Al2 Fe1 Hf3 Zr3 in P-62m, No. 189 was studied in DFT-r2SCAN, where its electronic density of states N(EF) with SO coupling equals 0.95 per eV per atom and its cohesion energy calculated with SO coupling equals 5.46 eV atom⁻¹.
Ba2 O6 Tl1 V1 in I4/m, No. 87 (lattice fixed to that of Ba2TlNbO6) was studied in DFT-HSE06 (remark: doubtful), where its lowest zone-center optical phonon frequency (negative if imaginary) equals -162.3 cm⁻¹.
Within r²SCAN+rVV10, orthorhombic SrBi2Ta2O9(100)/perovskite NdScO3(101) is found to have a separation work of 2.11 J m⁻², a shortest film–substrate distance of 2.16 Å and an interfacial dipole energy of 2.41 eV.
Within r²SCAN+U+rVV10 shifted to the HSE06 gap, TlCdFeCl5 in C2/c is found to have an E_onset (direct absorption, α = 1/μm) of 3.91 eV, a calculated E_onset − Eg of 0.26 eV, an E_onset (direct absorption, α = 10/μm) of 5.34 eV, an α at 589 nm (direct transitions only) of 0.00 per μm and a limiting efficiency of a 0.5-micrometre-thick solar cell based on the direct absorption spectrum of 0.2 %.
Within r²SCAN+U, Ca2 Nb1 O6 V1 in P21/c, No. 14 (remark: without LO-TO splitting) is found to have a maximum zone-center phonon frequency (no LO-TO splitting) of 785 cm⁻¹.
Interstitial Cu in amorphous Hf2Si2O5N2 (mean over sites) was studied in DFT-HSE06 (remark: this method failed its lab check in oxides; a learned potential made the glass; the carrier often lies away from the defect), where its transition level ε(3+/2+) measured from the VBM equals 0.51 eV, its transition level ε(3+/2+) measured down from the CBM equals 3.88 eV, its transition level ε(3+/+) measured from the VBM equals 0.76 eV and its transition level ε(3+/+) measured down from the CBM equals 3.62 eV.
ordered Ba0.25Sr0.75NbO3 in P4/mmm, No. 123 was studied in DFT-r2SCAN, where its Im ε_inter at ħω = 0.5 eV equals 1.3, its Im ε_inter at ħω = 0.75 eV equals 0.37, its Im ε_inter at ħω = 1 eV equals 0.15, its Im ε_inter at ħω = 1.25 eV equals 0.07, its Im ε_inter at ħω = 1.5 eV equals 0.03 and its Im ε_inter at ħω = 2 eV equals 0.01.
Within r²SCAN+U and PBEsol+U, BiNiO3 in P-1 is found to have a static dielectric constant ε0 of 25.9.
Within DFT-r2SCAN, Hf1 Nb1 Zn4 in F-43m, No. 216 is found to have a shortest Zn–Zn bond length of 2.53 Å, a dNN(Hf–Zn) of 2.98 Å and a dNN(Nb–Zn) of 2.98 Å.
Within DFT-PBEsol, Co substituting for Fe in SrSc2FeO6 in R-3 (1 in 4) is found to have an electronic DOS in a window of about ±0.4 eV centered on the Fermi energy of 0.391 states/eV per atom, a spin polarisation near the Fermi level of -78.28 %, a total spin magnetic moment of the cell of 7 μB and a largest local magnetic moment (spin contribution) of 1.802 μB.
Within r²SCAN+U, AlWO4 in Cmmm (at 600 K) is found to have a wavenumber below which vibrational modes carry 50% of the heat current of 102 cm⁻¹ and a wavenumber below which vibrational modes carry 90% of the heat current of 347 cm⁻¹.
TmMgGa in P-62m was studied in r²SCAN+rVV10, where its shear modulus of elasticity equals 57.8 GPa and its modulus of elasticity equals 136 GPa.
Within DFT-PBEsol, Al1 As1 Ru1 in P4/nmm, No. 129 (lattice fixed to that of MgRuAs) is found to have a c-axis resistivity–mean free path product of 26.01 10⁻¹⁶ Ω m².
Within r²SCAN+rVV10, cubic AlP(110)/rhombohedral NaBiO3(0001) is found to have a separation work of 0.208 J m⁻², a shortest film–substrate distance of 2.86 Å and an interfacial dipole energy of 0.518 eV.
Within r²SCAN + spin-orbit coupling, In3 Rh1 in P42/mnm, No. 136 (remark: The undoped crystal's own electrons and holes change the coefficient by 10 μV/K or more up to 10²¹ per cm³ at 300 K, up to 10²¹ at 600 K and up to 10²¹ at 900 K, and the second set's often at heavier doping and lower temperature too. Those values, of which some even have their sign reversed, hang on the overlap, and on giving electrons and holes the same relaxation time. HSE06 gives these bands no gap) is found to have an undoped conductivity σ divided by scattering time τ at 300 K of 130 ×10¹⁸ per Ω m s, an undoped conductivity σ divided by scattering time τ at 600 K of 130 ×10¹⁸ per Ω m s and an undoped conductivity σ divided by scattering time τ at 900 K of 130 ×10¹⁸ per Ω m s.
Y3Mg3AgGa2 in P-62m was studied in DFT-r2SCAN, where its Y 4d electron count per atom (filled states) equals 2.2, its centroid of the occupied Y 4d PDOS (EF = 0) equals -1.47 eV, its Ag 4d electron count per atom (filled states) equals 9.8, its centroid of the occupied Ag 4d PDOS (EF = 0) equals -5.28 eV, its Ga 4s electron count per atom (filled states) equals 1.3 and its centroid of the occupied Ga 4s PDOS (EF = 0) equals -6.11 eV.